{"compound": "TaNbBeB", "space_group": "Amm2, No. 38", "method": "r2SCAN", "states at the Fermi level [per eV per atom]": 0.36}
{"compound": "CsCl-type CsAu", "space_group": "Pm-3m", "method": "HSE06 with spin–orbit coupling", "undoped Seebeck coefficient (900 K) [μV/K]": -11}
{"compound": "monoclinic zirconium dioxide", "space_group": "P2_1/c, No. 14", "method": "RPBE", "isotropic shear modulus [GPa]": 79.9, "isotropic Young's modulus [GPa]": 207, "isotropic Poisson's ratio": 0.298, "elastic constant C11 [GPa]": 299, "elastic constant C12 [GPa]": 133, "elastic constant C13 [GPa]": 91.7, "experiment": "shear modulus = 96.5 GPa (monoclinic), Young's modulus = 241 GPa (monoclinic), Poisson's ratio = 0.3 (monoclinic, ceramic)"}
{"compound": "Na4NpO5", "space_group": "I4/m, No. 87", "system": "at 300 K", "method": "r2SCAN", "frequency below which heat is carried (50%) [cm-1]": 51, "frequency below which heat is carried (90%) [cm-1]": 279}
{"compound": "La4Ni3FeO12", "space_group": "P-1, No. 2", "method": "r2SCAN+U", "nearest neighbours (Fe–O) [Å]": 1.94, "nearest neighbours (Ni–O) [Å]": 1.95, "nearest neighbours (La–O) [Å]": 2.42}
{"compound": "In4As3P", "space_group": "Pmm2, No. 25", "method": "HSE06 with spin–orbit coupling", "undoped conductivity over relaxation time (900 K) [×10¹⁸ per Ω m s]": 0.12}
{"compound": "Hg3BeS4", "space_group": "I-42m, No. 121", "method": "HSE06", "calculated least direct gap [eV]": 1.38, "calculated band gap with spin-orbit coupling [eV]": 1.37}
{"compound": "NbPd6Ga", "space_group": "P4/mmm", "method": "r2SCAN", "plasma frequency [eV]": 2.45, "rms Fermi velocity [×10⁵ m/s]": 4.21, "resistivity times mean free path [×10⁻¹⁶ Ω m²]": 38.7, "lowest plasma frequency [eV]": 2.40, "highest plasma frequency [eV]": 2.47, "resistivity times mean free path along best axis [×10⁻¹⁶ Ω m²]": 38.1}
{"compound": "AgBi2F8", "space_group": "C2/m, No. 12", "method": "r2SCAN", "Neel temperature [K]": 11, "mean field temperature [K]": 15, "Curie Weiss temperature [K]": -13, "magnon bandwidth [meV]": 8.5, "fastest magnon speed [km/s]": 5.4, "slowest magnon speed [km/s]": 1.3}
{"compound": "Zr2Mo2C3Si", "space_group": "Imm2, No. 44", "method": "rev-vdW-DF2", "density of states within about 0.2 eV of the Fermi level [states/eV per atom]": 0.547}
{"compound": "HfZrTi", "space_group": "P-6m2", "method": "r2SCAN", "net moment [μB per atom]": 0.0}
{"compound": "Tl2InAlTe4", "space_group": "P4/nbm, No. 125", "system": "temperature: 300", "method": "r2SCAN+rVV10", "lattice thermal conductivity along c at 300 K by the Boltzmann equation in r2SCAN [W/(m K)]": 0.68}
{"compound": "Mg3VIr4", "space_group": "P4/mmm", "method": "r2SCAN", "field gradient Vzz (V) [×10²¹ V/m²]": 1.11, "field gradient's asymmetry (V)": 0.00, "quadrupole coupling size (V) [MHz]": 1.39, "highest NQR line (V) [MHz]": 0.298}
{"compound": "TlNdS2", "space_group": "R-3m", "system": "S vacancy, in the growth that favours it most", "method": "r2SCAN+rVV10 with HSE06 band edges", "formation energy with Fermi level at valence band top (charge +2) [eV]": 0.68, "formation energy with Fermi level at valence band top (charge +1) [eV]": 1.63, "formation energy with Fermi level at valence band top (charge 0) [eV]": 2.97}
{"compound": "1L-PdSe2/VTe2 interface", "method": "r2SCAN+rVV10", "unrelaxed work of separation [J/m²]": 0.282, "spacing [Å]": 3.353, "work function of the contact [eV]": 4.825, "change of vacuum level on adding the sheet [eV]": 0.069}
{"compound": "CH8N4O4S", "space_group": "P-1, No. 2", "method": "r2SCAN+rVV10", "energy above hull [meV/atom]": 97, "cohesive energy [eV/atom]": 4.01, "density [g/cm³]": 1.88}
{"compound": "La8CoRh3", "space_group": "R-3m, No. 166", "method": "r2SCAN", "resistivity times mean free path along worst axis [×10⁻¹⁶ Ω m²]": 27.5}
{"compound": "KPbPmBr6", "space_group": "P-31c", "method": "r2SCAN+rVV10", "mean electron mass [electron masses]": 14.00}
{"compound": "Ba2Pd6ZnP", "space_group": "R-3m, No. 166", "method": "r2SCAN", "reflectance (450 nm) [%]": 51, "reflectance (550 nm) [%]": 50, "reflectance (633 nm) [%]": 52, "reflectance (650 nm) [%]": 53}
{"compound": "HfTiCo2Ir2Zn2", "space_group": "P-4m2, No. 115", "method": "r2SCAN", "mean Bader charge (Hf) [e]": 1.67, "mean Bader charge (Ti) [e]": 1.51, "mean Bader charge (Co) [e]": -0.26, "mean Bader charge (Ir) [e]": -1.61, "mean Bader charge (Zn) [e]": 0.27}
{"compound": "GaCrSe3", "space_group": "Pnma, No. 62", "method": "r2SCAN", "nearest neighbours (Ga–Se) [Å]": 2.38, "nearest neighbours (Cr–Se) [Å]": 2.56}
{"compound": "Pt9In2Sn", "space_group": "P4/mmm, No. 123", "method": "r2SCAN", "elastic constant (C11) [GPa]": 298, "elastic constant (C12) [GPa]": 182, "elastic constant (C13) [GPa]": 182, "elastic constant (C33) [GPa]": 298, "elastic constant (C44) [GPa]": 81.4, "elastic constant (C66) [GPa]": 81.8}
{"compound": "GaSb (gallium antimonide)", "system": "(110)-oriented surface", "method": "r2SCAN+rVV10", "surface energy [J/m²]": 0.7}
{"compound": "MnPdS2", "space_group": "R-3m", "system": "(11-20) surface, 9.3 Å film", "method": "HSE06", "density of states within about 0.2 eV of the Fermi level [states/eV per atom]": 0.231, "spin polarisation near the Fermi level [%]": 88.14, "largest spin moment on one atom [μB]": 4.102}